Calculated properties

compound; symmetry; method; result
triclinic AlSO2Cl3; P-1; r2SCAN+rVV10; "conventional cell volume 305.2 Å³; number of atoms in the cell 14"
rhombohedral In4Al3As2Sb5; R3m; CAM-B3LYP; "cell volume V (hexagonal axes) 1280 Å³; number of atoms in the cell 42"
orthorhombic lithium silver sulfide (LiAgS); Cmme; DFT-r2SCAN; "unit cell volume 227.6 Å³; number of formula units Z 4"
tetragonal SnGe2Si; I-42d; DFT-HSE06; "unit cell volume 394.7 Å³; number of formula units Z 4"
orthorhombic titanium niobium silicide (TiNbSi4); F222; DFT-PBE; "unit-cell volume 346.8 Å³; number of formula units Z 4; volume per atom 14.45 Å³"
Ca39RuO40; P4/m; DFT-r2SCAN; "conventional cell volume 1091 Å³; number of formula units Z 1"
hexagonal In2SeS; P-6m2; PBE+D3(BJ); "volume of the conventional unit cell 223.3 Å³; number of formula units Z 2"
tetragonal La-Ni-Ag-Sn compound La2Ni3AgSn4; P-4m2; DFT-r2SCAN; "unit cell volume 212.3 Å³; number of formula units Z 1"